DFT results

formula & space group & method & remark & result \\
\hline
Ba2LaNbO6 (barium lanthanum niobium oxide) & C2/m & r2SCANh & - & cell volume (20 atoms) 321.8 Å³ \\
Sn6SiO8 & F-43m & GGA-PBEsol & - & cell volume 1090 Å³; number of formula units Z 4; volume per atom 18.16 Å³ \\
RbRu2S2 (rubidium ruthenium sulfide) & I4/mmm & r2SCAN meta-GGA & - & cell volume V (10 atoms) 203.7 Å³ \\
NaGe2N3 & Imm2 & r2SCAN meta-GGA & - & volume of the unit cell (12 atoms) 146.5 Å³ \\
UIr2Si2 (uranium iridium silicide) & P4/nmm & GGA-PBE & - & unit cell volume (10 atoms) 167.2 Å³; volume per atom 16.72 Å³ \\
Sr2Zn3Sn & Fmmm & r2SCAN meta-GGA & - & cell volume V (48 atoms) 1267 Å³ \\
WCo intermetallic & Pmma & GGA-PBEsol & - & volume of the conventional unit cell (Z = 2) 50.92 Å³ \\
Ca2TiMnO6 (calcium titanium manganese oxide) & P4/mmm & DFT-LDA & not the ground state & volume of the unit cell (10 atoms) 105.1 Å³ \\
Cd5HgSSe5 & R3 & HSE06 hybrid DFT & - & unit cell volume (hexagonal axes) 1027 Å³; number of formula units Z 3 \\
Ti9C4O2 & P-3c1 & r2SCAN meta-GGA & - & cell volume (30 atoms) 349.2 Å³; volume per atom 11.64 Å³ \\
Na8HfMo6O24 & P21/c & r2SCAN meta-GGA & - & cell volume (78 atoms) 1152 Å³ \\
Al4SnSiO10 & Amm2 & DFT-LDA & - & conventional cell volume 318.8 Å³; number of formula units Z 2 \\
Zr2VWCo2Si4 & C222 & r2SCAN+rVV10 & - & unit cell volume (Z = 2) 297.5 Å³; volume per atom 14.87 Å³ \\
RbCd3InO5 (rubidium cadmium indium oxide) & P2/m & r2SCAN meta-GGA & - & volume of the conventional unit cell 281.8 Å³; number of atoms in the cell 20; volume per atom 14.09 Å³ \\
PbSnAs2 (lead tin arsenide) & R3m & DFT-LDA & - & volume of the unit cell (hexagonal axes, 12 atoms) 381.1 Å³ \\
CdScGaC2 (cadmium scandium gallium carbide) & P-4m2 & GGA-PBE & - & cell volume 82.56 Å³; number of formula units Z 1 \\